Computed values

Crystal  Symmetry  Case  Method  Result
24R-SiC  -  interstitial Li (Li_i), in the growth that favours it most  r2SCAN with HSE06 band edges  formation energy with the Fermi level at midgap 1.20 eV
TaPd7  I4/mmm  -  HSE06  N(E) within ~0.2 eV of EF 0.217 states/eV per atom